- YMoN₃ [Cmcm], at 300 K: r²SCAN phononic part of the thermal conductivity for heat flow along the crystallographic a axis 20 W m⁻¹ K⁻¹, lattice thermal conductivity κ_l in the b direction 7.5 W m⁻¹ K⁻¹, κ_L along c 14 W m⁻¹ K⁻¹